CaAlSi (1 0 0) in I41md (6.3 Å film) was studied in DFT (PBEsol), where its vacuum work function equals 3.80 eV.
CsNi2F6 (1 1 0) in Fd-3m (terminated by CsNiF2 over 2 F) was studied in r2SCAN meta-GGA, where its vacuum work function equals 4.95 eV.
Within r2SCAN+rVV10, the (001) surface of PdRuTe4 in P21/c is found to have a vacuum work function of 4.63 eV.
A (010) film of CoPt3Ni3 (about 7 Å thick (on the ordered crystal's own axes)) was studied in HSE06 hybrid DFT, where its vacuum work function equals 4.87 eV.
Within r2SCAN meta-GGA, ordered Hf0.8Ti0.2N (3 1 0) in I4/m (terminated by Hf4TiN5 over Hf4TiN5) is found to have a vacuum work function of 2.17 eV.
Within r2SCAN meta-GGA, Ta2CN (10-10) in P63/mmc is found to have a vacuum work function of 4.38 eV.
Within DFT-LDA, VNi2Ga (1 1 0) in P4/mmm (3.7 Å film) is found to have a vacuum work function of 4.49 eV.
Sr2Cu3Al6 (10-10) in P-62m (6.7 Å film) was studied in HSE06 hybrid DFT (remark: doubtful), where its vacuum work function equals 3.18 eV.
Within r2SCAN+SOC, TaPd3 (0001) in P63/mmc (11.5 Å film) is found to have a vacuum work function of 4.79 eV.
The (11-2) surface of La6Ir2TeSe3 in C2/m (ending in La6Ir2TeSe3 over La6Ir2TeSe3) was studied in r2SCAN+rVV10, where its vacuum work function equals 2.96 eV.
Within r2SCAN meta-GGA, ScAg2Sn (1 1 1) in P4/mmm is found to have a vacuum work function of 3.96 eV.
Cr2GaC (10-11) in P63/mmc (terminated by Ga over Cr and C) was studied in r2SCAN meta-GGA, where its vacuum work function equals 4.46 eV.